Computed values

Crystal; Symmetry; Case; Theory; Remark; Result; expt.
CrMoO3; R3c; start: HSE06; G0W0@HSE06; -; "E_g (G0W0/HSE06) 2.61 eV; minimum spin-conserving direct band gap (HSE06+G0W0) 3.61 eV; energy separation between spin-up and spin-down conduction band minima from one-shot GW on HSE06 0.86 eV; splitting between majority- and minority-spin valence band edges in HSE06-based G0W0 1.76 eV"; -
Ti5Pd; P4/mmm; (110) surface plane, 8.2 Å thick film; PET-OMat-S (machine-learned potential); -; surface energy 1.6 J m⁻²; -
CrVO4-type InPO4; Cmcm; F on O's site, site 8f at 0 0.25 0.06, in the growth that favours it most; r2SCAN with HSE06 band edges; further charges may be stable; formation energy ΔE_f with the Fermi level at the center of the bandgap -0.26 eV; -
Hf3NbC4; Pm-3m; -; DFT-r2SCAN; -; "mass per unit volume 11.57 g/cm^3; mean distance to the closest neighbouring atom 2.298 Å; a 4.596 Å; mean Nb-site bond distance (CN = 6) 2.298 Å"; -
NaIn3P2Te2; P-4m2; -2% biaxial strain in the (001) plane; DFT-HSE06; -; "computed E_g (direct) 1.242 eV; strain-induced change in total energy 5.200 meV/atom; avg. in-plane stress (+ = tension) -1.361 GPa"; -
Co5PtCu; I4mm; -; PBEsol+DMFT; -; "largest local d moment surviving at long times in the paramagnet 1.160 μB; largest unscreened (instantaneous) d-shell local moment 1.708 μB; m*/m_band 2.718"; -
Ni2TiIn; P4/mmm; -; DFT-r2SCAN; -; "CIELAB lightness L* 75; CIE a* 2; CIELAB yellow-blue coordinate b* -2; chroma in the CIE L*a*b* colour space 3"; -
C14 TiZn2; -; (10-13) surface plane; DFT-PBEsol; -; surface energy 1.8 J m⁻²; -
Na2VAs2; Ibam; -; DFT-r2SCAN; -; "ΔE_hull 0.0 meV/atom; cohesive energy 3.12 eV/atom; mass per unit volume 3.41 g/cm^3"; -
ZrNb2Ge; Cmcm; -; DFT-r2SCAN; -; "germanium 4p occupation number per atom 3.0; Ge 4p-band center vs. E_F (occupied states) -2.97 eV"; -
CdBe3S3Se; Pmm2; -; DFT-r2SCAN; -; "frequency of the lowest Γ-point optical mode (negative values denote imaginary frequencies) 68.20 1/cm; average high-frequency dielectric constant 5.341; n_avg (long-wavelength limit, mean over directions) 2.311"; -
BaPd2Se4; P21/m; -; r2SCAN+SOC; The undoped crystal's own electrons and holes change the coefficient by 10 μV/K or more up to 10¹⁸ per cm³ at 600 K and up to 10¹⁹ at 900 K, and the second set's often at heavier doping and lower temperature too. Those values, of which some even have their sign reversed, hang on the gap, and on giving electrons and holes the same relaxation time. r2SCAN usually makes a gap too narrow. HSE06 gives these bands a gap of 1.09 eV; "undoped thermopower at 600 K with ∇T along the direction of best electrical conduction -349 μV/K; undoped thermopower at 900 K with ∇T along the direction of best electrical conduction -289 μV/K; intrinsic Seebeck coefficient along the second most conductive axis at 600 K -69 μV/K; intrinsic Seebeck coefficient along the second most conductive axis at 900 K -322 μV/K; Seebeck coefficient α without doping (third most conductive axis, T = 600 K) -417 μV/K; Seebeck coefficient α without doping (third most conductive axis, T = 900 K) -78 μV/K"; -
I4BrCl; C2; -; optB86b-vdW; -; electron effective mass m* 0.92 m0; -
Sr5Pd2Bi5; C2/m; -; r2SCAN+rVV10; metallic, and in good metals electrons carry most of the heat; "Pugh's ratio B/G 1.91; longitudinal sound velocity 3.14 km/s; transverse speed of sound 1.74 km/s; Debye-averaged speed of sound 1.94 km/s; characteristic Debye temperature Θ 183 K; κ_min 0.37 W m⁻¹ K⁻¹"; -
bismuth oxyfluoride; R-3m; -; M11-L; -; computed E_g (direct) 3.670 eV; BiOF (P4/nmm): band gap = 3.6 eV (approximate value)
Y3PtAl3Ge2; P-62m; -; DFT-r2SCAN; -; "main component V_zz of the EFG tensor at Y 0.99 ×10²¹ V/m²; main component V_zz of the EFG tensor at Al -1.89 ×10²¹ V/m²; Al quadrupolar asymmetry parameter η_Q 0.15; abs(C_Q) for Al 6.70 MHz; max. NQR freq. (Al) 2.00 MHz"; -
CoNi12Ga3; P4/mmm; -; DFT-r2SCAN; -; "gallium 4p occupation number per atom 2.5; Ga 4p-band center vs. E_F (occupied states) -4.40 eV"; -
Ba4HgPb2; R-3m; -; SevenNet-l3i5 (machine-learned potential); -; V/N 45 Å³ per atom; -
ThMo4Ge2; Pnnm; -; DFT-r2SCAN; -; K_0 177 GPa; -
a-Sn0.56Zn0.38Zr0.06O1.62; -; -; r2SCAN+rVV10; a learned potential made the glass; dens. 6.28 g/cm^3; -
4H-SiC; P63mc; Ta on Si's site, site 2a at 0 0 0; r2SCAN with HSE06 band edges; further charges may be stable; "zero-phonon energy for hole capture at a centre of charge 0 2.35 eV; Franck-Condon shift d_FC for capture of a hole by a center of charge 0 0.34 eV; mean phonon energy E_ph for capture of a hole by the 0 charge state 80 meV; lower bound to the Huang-Rhys S factor for hole capture at a centre in charge state 0 4.2; classical energy barrier for hole capture by multiphonon emission at charge 0 2.95 eV; peak photon energy emitted if hole capture by the 0 charge state is radiative 2.00 eV"; -
MnIr6In5; Cmmm; -; DFT-r2SCAN; -; "average QTAIM charge of Mn 0.99 e; average QTAIM charge of Ir -0.92 e; average QTAIM charge of In 0.91 e"; -
zircon-type yttrium orthovanadate; -; H interstitial defect; r2SCAN with HSE06 band edges; -; "(+/0) level relative to the valence band maximum 3.52 eV; (+/0) level's depth below the conduction band minimum 0.97 eV"; -
Mn3CrO6; R-3; at 600 K; r2SCAN+U; -; "median mean free path of heat carriers 28 nm; median group velocity of heat-carrying phonons 4.1 km/s; median phonon scattering time for heat-carrying modes 4.6 ps"; -